Calculated properties

Al$_{5}$P$_{3}$S$_{3}$ in Pmm2 was studied in r2SCAN, where its Fröhlich coupling constant α for holes equals 1.40, its hole polaron binding energy equals 77 meV, its hole effective mass including the polaron correction equals 2.3 mₑ and its average ħω_LO equals 51 meV. Cs$_{2}$GeSe$_{4}$ in C2/m was studied in r2SCAN+rVV10 and r2SCAN, where its Fröhlich coupling constant α for holes equals 2.98, its hole polaron binding energy equals 43 meV and its average ħω_LO equals 14 meV.